1. LaPd₂Zn (#166): r2SCAN mean atoms-in-molecules (AIM) basin volume for La 22.2 Å^3, mean atoms-in-molecules (AIM) basin volume for Pd 22.2 Å^3, mean atoms-in-molecules (AIM) basin volume for Zn 15.3 Å^3
2. Ti₂NiB₂ (#127): r2SCAN mean atoms-in-molecules (AIM) basin volume for Ti 8.8 Å^3, mean atoms-in-molecules (AIM) basin volume for Ni 13.0 Å^3, mean atoms-in-molecules (AIM) basin volume for B 10.5 Å^3
3. Mg₄ScNb₃N₈ (#166): r2SCAN mean atoms-in-molecules (AIM) basin volume for Mg 4.7 Å^3, mean atoms-in-molecules (AIM) basin volume for Sc 8.2 Å^3, mean atoms-in-molecules (AIM) basin volume for Nb 10.1 Å^3, mean atoms-in-molecules (AIM) basin volume for N 13.9 Å^3
4. Ba2CuFe2F14 (P-1): r²SCAN+U mean atoms-in-molecules (AIM) basin volume for Ba 23.7 Å^3, mean atoms-in-molecules (AIM) basin volume for Cu 7.8 Å^3, mean atoms-in-molecules (AIM) basin volume for Fe 6.9 Å^3, mean atoms-in-molecules (AIM) basin volume for F 14.2 Å^3
5. BaRh₂ (#227): r2SCAN mean atoms-in-molecules (AIM) basin volume for Ba 21.5 Å^3, mean atoms-in-molecules (AIM) basin volume for Rh 19.6 Å^3
6. ScNi₄Bi (#216): r2SCAN mean atoms-in-molecules (AIM) basin volume for Sc 10.4 Å^3, mean atoms-in-molecules (AIM) basin volume for Ni 13.1 Å^3, mean atoms-in-molecules (AIM) basin volume for Bi 21.3 Å^3